Calculated properties

With r2SCAN + spin-orbit coupling, we obtain for electrons in WZnN2 (space group No. 186) (remark: The undoped crystal's own electrons and holes change the coefficient by 10 μV/K or more up to 10²⁰ per cm³ at 300 K, up to 10²⁰ at 600 K and up to 10²⁰ at 900 K, and the second set's often at heavier doping and lower temperature too. Those values hang on the overlap, and on giving electrons and holes the same relaxation time. r2SCAN can close a real gap. HSE06 gives these bands a gap of 0.35 eV) a maximum power factor divided by relaxation time at room temperature with a Seebeck coefficient magnitude of at least 100 μV/K of 15 ×10¹⁰ W/(m K² s).
With DFT-r2SCAN, we obtain for phi-In2Ag (space group No. 140) a ΔSC of 0.45 meV, a spread in the pairing gap Δ of 35 %, a London length λL of 32 nm, a coherence length ξ of 330 nm, a phonon-enhanced Sommerfeld coefficient of 4.7 mJ/(K² mol of formula units) and a spin-summed density of states at the Fermi energy of 0.37 per eV per atom.
With DFT-r2SCAN, we obtain for Hf2CP (space group P63/mmc) a λ at the reflectance dip of 510 nm and a dip reflectance of 38 %.
Calculations on NdAsSe (space group Amm2) with r2SCAN+rVV10 yield a crystallographic density Dx of 6.78 g/cm³ and a ΔE vs. competing phases of 10 meV atom⁻¹.
With DFT-r2SCAN, we obtain for a monoclinic NaSbS2(110) slab (space group No. 15) (Na-terminated, with S beneath) a scalar surface stress ½ Tr f (positive if tensile) of 0.2 N/m.
With r2SCAN shifted to the HSE06 gap, we obtain for BaCr10S16 (space group P-1) a long-wavelength limit of the optical refractive index n∞ of 2.92, a high-frequency relative permittivity of 8.51, a RI at 589 nm of 3.48, a long-wavelength refractive-index anisotropy of 0.135, a birefringence (λ = 589 nm) of 0.286 and a direct absorption edge (α = 1 μm⁻¹) of 2.20 eV.
Calculations on VTa2Si2Ge (space group No. 65) with DFT-r2SCAN yield an electronic density of states near the Fermi level (within about 0.2 eV) of 0.494 states/eV per atom, a ħω_p (directional average) of 6.130 eV and a ρ × λ (directional average) of 9.264 10⁻¹⁶ Ω m².
Calculations on SnAg2Mg (space group No. 123) with DFT-r2SCAN yield a ΔEf of -0.04 eV per atom.
Calculations on YSbO4 (space group C2/c) with DFT-r2SCAN yield a high-frequency relative permittivity of 4.04, a phonon contribution to the static permittivity of 9.50, a refraction index of 2.01, a birefringence magnitude of 0.091, an electronic zero-frequency reflectivity R(0) of 0.113 and an electronic polarizability volume of 8.95 Å³ per formula unit.
With PET-OMat-S (machine-learned potential), we obtain for Ba4Mg2PtAuSn4 (space group Imm2) a bulk modulus K of 34 GPa.
With DFT-r2SCAN, we obtain for Na2ErWO8P (space group No. 73) an EFG Vzz (P) of 1.47 ×10²¹ V/m² and an electric field gradient asymmetry η at the phosphorus nucleus of 0.17.
Calculations on Ag6SrO4 (space group No. 52) with DFT-r2SCAN yield a calculated smallest direct gap of 1.21 eV.
With r2SCAN+rVV10, we obtain for tetragonal CuAlS2(110)/tetragonal ZnGeP2(110) (remark: not checked against measurements) a hole barrier from the film into the substrate of -0.26 eV and an electron barrier from the substrate into the film of 0.59 eV.
Calculations on CaLa5Mg4 (space group P4/mmm) with DFT-r2SCAN yield an average volume of calcium atoms by Bader partitioning of 23.4 Å3, an average volume of lanthanum atoms by Bader partitioning of 36.7 Å3 and an average volume of magnesium atoms by Bader partitioning of 31.0 Å3.
With DFT-HSE06, we obtain for MgAcGeCl (space group No. 166) a calculated electronic band gap of 1.44 eV.
Calculations on BiSnBa2As (space group No. 11) with r2SCAN+rVV10 yield a barium phonon band centre of 75 1/cm, a tin phonon band centre of 111 1/cm, a bismuth phonon band centre of 58 1/cm and an arsenic phonon band centre of 135 1/cm.